Computed values

r²SCAN+rVV10 predicts that the cubic NbN(100)/tetragonal AgInTe$_{2}$(110) interface (remark: this method failed a lab check: work of separation) has a separation work of 1.01 J/m^2.
DFT-r2SCAN predicts that Na$_{2}$BiInO$_{4}$ (P2/m, monoclinic) has a convex hull distance ΔE$_{hull}$ of 81 meV atom⁻¹, a cohesive energy (E$_{coh}$) of 3.87 eV per atom, a D$_{calc}$ of 6.56 g/cm³ and a heat of formation with spin-orbit effects included of -1.538 eV per atom.
DFT-r2SCAN predicts that Pb5SSe4 (R3m) (on the lattice of Hg5SSe4) has a lowest zone-centre optic mode frequency (negative when imaginary) of -50.77 cm^-1.
DFT-r2SCAN predicts that Sr3IrIn3Ge2 (P-62m) has a real permittivity ε′ at 633 nm of 3.4 and a dielectric loss factor ε″ at 633 nm wavelength of 23.
DFT-r2SCAN predicts that CuAl (P6/mmm) has an electric field gradient V$_{zz}$ at Cu of -2.98 ×10²¹ V/m², an EFG asymmetry (Cu) of 0.51, an abs(C$_{Q}$) for Cu of 15.8 MHz and a highest Cu NQR frequency of 8.26 MHz.
DFT-r2SCAN predicts that CsPbCO$_{3}$H (P$\bar{6}$m2, hexagonal) (at p = 1.5 GPa) has a relative volume variation of -3.215 %.
r²SCAN+rVV10 gives VNiIrPt (Pmmm, orthorhombic) a density of states within about 0.2 eV of the Fermi energy of 0.774 states/eV per atom, an avg. Fermi velocity v$_{F}$ of 3.488 10⁵ m/s, a spin polarization near the Fermi level of 16.13 % and a maximum site-projected spin moment of 0.847 Bohr magnetons.
r²SCAN+rVV10 predicts that P-62m Pd2Ge(10-10) on Pnma PtSi(011) has a separation work of 2.58 J/m^2, a minimum distance across the interface d$_{min}$ of 2.30 Å and a work function difference (film minus the substrate) of -0.31 eV.
r²SCAN+rVV10 shifted to the HSE06 gap predicts that C19H18N2 (P-1) has a calculated excess of the optical onset over the energy gap of 0.02 eV, a lowest photon energy with direct absorption coefficient α$_{dir}$ ≥ 10 μm⁻¹ of 3.23 eV, a direct optical absorption coefficient α at λ = 589 nm of 0.00 per μm and an ideal PCE at 0.5 μm absorber thickness (direct transitions only) of 2.7 %.
r²SCAN+rVV10 predicts that K$_{2}$Sc$_{2}$ZrS$_{6}$ (C2/m, monoclinic) has a single-crystal elastic constant C44 of 22.3 GPa, a single-crystal elastic constant C55 of 21.3 GPa, a single-crystal elastic constant C66 of 39.4 GPa, a single-crystal elastic constant C15 of -8.1 GPa, a single-crystal elastic constant C25 of 8.7 GPa and a single-crystal elastic constant C35 of -0.1 GPa.
r²SCAN+SOC gives LiSr$_{2}$Ge$_{3}$ (Fmmm, orthorhombic) (remark: The undoped crystal's own electrons and holes change the coefficient by 10 μV/K or more up to 10²⁰ per cm³ at 300 K, up to 10²¹ at 600 K and up to 10²¹ at 900 K, and the second set's often at heavier doping and lower temperature too. Those values, of which some even have their sign reversed, hang on the overlap, and on giving electrons and holes the same relaxation time. r2SCAN can close a real gap. HSE06 gives these bands no gap) an intrinsic σ/τ at 300 K of 36 ×10¹⁸ per Ω m s, an intrinsic σ/τ at 600 K of 38 ×10¹⁸ per Ω m s and an intrinsic σ/τ at 900 K of 41 ×10¹⁸ per Ω m s.
DFT-r2SCAN gives MgZn$_{2}$N$_{2}$ (P$\bar{3}$m1, trigonal) a slope of E$_{g}$ versus pressure of 30.6 meV/GPa, a calculated band gap volume deformation potential of -4.33 eV, a calculated dE_g^dir/d ln V of -4.33 eV and a bulk modulus (K) of 142 GPa.
DFT-HSE06 gives the (11-26) surface of Li7NbO6 (R3) (ending in O over LiO, from the bulk band edges) a surface electron affinity (EA) of 0.74 eV.
r²SCAN+rVV10 gives MgBr2·9H2O (C2/c) an abs(C$_{Q}$) for Br of 35.2 MHz and a highest Br NQR frequency of 18.3 MHz.
DFT-r2SCAN predicts that RbBi3O4I2 (Amm2) has an energy separation between the two highest valence bands of 0.10 eV.
the study of adsorption in HSE06 (starting from r²SCAN's structures) gives the (100) surface of SrSiN2 (P21/c) a DFT-HSE06 adsorption energy of atomic oxygen of 1.46 eV, a DFT-HSE06 adsorption energy of atomic sulfur of -0.43 eV and a HSE06 adsorption energy difference ΔE_O* − ΔE_S* of 1.89 eV.
DFT-r2SCAN predicts that La4CuIn12 (Im-3m) has a shear modulus G of 31.6 GPa, a Young's modulus E of 80.3 GPa, a Poisson ratio of 0.27, a D$_{calc}$ of 7.51 g/cm³, a bulk modulus (K) of 58.9 GPa and a universal elastic anisotropy index of 0.01.
r²SCAN+rVV10 with HSE06 band edges predicts that F on S's site in InSiS3 (C2/m) (site 4i at 0.31 0 0.11) has a number of unpaired electrons in the +1 charge state of 0.00, a number of unpaired electrons in the 0 charge state of 1 and a number of unpaired electrons in the -1 charge state of 0.00.
DFT-r2SCAN gives Ti5VPd4 (P4/mmm) an interband contribution to ε$_{2}$ at 0.5 eV of 123, an interband contribution to ε$_{2}$ at 0.75 eV of 60, an interband contribution to ε$_{2}$ at 1 eV of 47, an interband contribution to ε$_{2}$ at 1.25 eV of 31, an interband contribution to ε$_{2}$ at 1.5 eV of 24 and an interband contribution to ε$_{2}$ at 2 eV of 16.
DFT-r2SCAN gives Zr$_{3}$Mn$_{2}$Cu (P4/mmm, tetragonal) a shear modulus G of 38.0 GPa, a Young's modulus E of 100 GPa, a Poisson ratio of 0.32, a D$_{calc}$ of 6.69 g/cm³, a bulk modulus (K) of 91.6 GPa and a universal elastic anisotropy index of 1.3.
DFT-r2SCAN predicts that Ac(OH)$_{3}$ (P6$_{3}$/m, hexagonal) has a nearest-neighbour bond length d(O–H) of 0.96 Å and a nearest-neighbour bond length d(Ac–O) of 2.63 Å.
DFT-r2SCAN gives MgZr$_{2}$As$_{2}$ (P4/mbm, tetragonal) an electronic DOS at the Fermi energy of 0.29 per eV per atom.
r²SCAN with HSE06 band edges gives V$_{\mathrm{As}}$ in CuGa$_{2}$AsSe$_{2}$ (I$\bar{4}$m2, tetragonal) (in the growth environment that most promotes this defect) a formation energy (charge -1, Fermi level at VBM) of 3.04 eV, a formation energy (charge -2, Fermi level at VBM) of 4.78 eV and a formation energy (charge -3, Fermi level at VBM) of 5.44 eV.
DFT-r2SCAN predicts that Pt$_{2}$AgSn (P4/mmm, tetragonal) has an electronic DOS at the Fermi energy of 0.31 per eV per atom.